Sr₂Ti₆O₁₃ [C2/m] by r²SCAN+U => net magnetisation per formula unit 0.00 Bohr magnetons
ReTc₃ [P6₃/mmc] by r2SCAN meta-GGA => net magnetisation per formula unit 0.00 Bohr magnetons
Ti₃V₁₀O₁₆ [R3̄m] by r²SCANh => net magnetisation per formula unit 0.00 Bohr magnetons
C14 TaCo₂ [P6₃/mmc] by r²SCAN+rVV10 => net magnetisation per formula unit 3.07 Bohr magnetons
Cs₂Y₁₀Ta₂O₂₁ [P2₁/m] by r²SCAN+rVV10 => net magnetisation per formula unit 0.00 Bohr magnetons
Ca6GaBi2 [P-62m] by r²SCAN+rVV10 => net magnetisation per formula unit 1.00 Bohr magnetons
MnPd [Pm3̄m] by r²SCAN0 (remark: in its own antiferromagnetic order) => net magnetisation per formula unit 0.00 Bohr magnetons
LaFeO₃ (lanthanum iron oxide) [Pm3̄m] by PBE+rVV10L (remark: another spin order may be lower) => net magnetisation per formula unit 2.63 Bohr magnetons
Ca2Rh3Ga9 [C2/c] by r2SCAN meta-GGA => net magnetisation per formula unit 0.00 Bohr magnetons
SrMn₄O₉ [Pmmn] by PBE+U (remark: another spin order may be lower) => net magnetisation per formula unit 12.00 Bohr magnetons
Nb₂CoIrPt₈ [P4̄m2] by OFR2 (remark: another spin order may be lower) => net magnetisation per formula unit 1.89 Bohr magnetons
CaSiAs₂S₆ [C2] by r²SCAN+rVV10 => net magnetisation per formula unit 0.00 Bohr magnetons
Ba₃YInSb₄ [Pna2₁] by r2SCAN meta-GGA => net magnetisation per formula unit 0.00 Bohr magnetons
RuNi₂Pt₂Pd [I4mm] by DFT (PBEsol) (remark: another spin order may be lower) => net magnetisation per formula unit 1.04 Bohr magnetons
Pb₂ZrRuO₆ [I4mm] by DFT (PBEsol) (remark: another spin order may be lower) => net magnetisation per formula unit 2.00 Bohr magnetons
Ca24PdSn3O32 [Amm2] by r²SCANh => net magnetisation per formula unit 0.00 Bohr magnetons
SrCoO₃ (strontium cobaltate) [R3̄m] by r²SCAN+U => net magnetisation per formula unit 3.01 Bohr magnetons
Mg₂InN [P6₃/mmc] by HSE06 hybrid DFT => net magnetisation per formula unit 0.00 Bohr magnetons
Ti₆MnFe₁₄Si₇ [R3] by r2SCAN meta-GGA (remark: the magnetic order is undecided) => net magnetisation per formula unit 3.00 Bohr magnetons
Sr₂HfO₄ [P4₂/ncm] by r2SCAN meta-GGA => net magnetisation per formula unit 0.00 Bohr magnetons
Zr2FeIr3Si4 [P-4m2] by r2SCAN meta-GGA => net magnetisation per formula unit 0.00 Bohr magnetons
Lu₃InSe₆ [R3̄] by DFT (PBEsol) => net magnetisation per formula unit 0.00 Bohr magnetons
MnFePtAl₃ [I4/mmm] by r2SCAN meta-GGA (remark: another spin order may be lower) => net magnetisation per formula unit 5.21 Bohr magnetons
SnWO4 [Pnma] by r2SCAN meta-GGA => net magnetisation per formula unit 0.00 Bohr magnetons